DFT results

Substitutional As on the Ge site (AsGe) (next to 1 C) in ordered Ge2.5Si4.5C (No. 25) (substituted fraction x = 1/20) was studied in r2SCAN, where its length of lattice vector a equals 3.734 Å, its unit-cell parameter b equals 14.95 Å, its length of lattice vector c equals 5.235 Å, its mean distance between the dopant and the closest atom equals 2.033 Å and its atomic volume change ΔΩ/Ω0 equals 0.013 %.